Simulation summary

MnEuSbF [Pmmn, orthorhombic], under an applied pressure of 3 GPa
functional: PET-OMat-S (machine-learned potential)
lowest Γ-point phonon frequency excluding acoustic modes (imaginary reported as negative): 63.76 cm⁻¹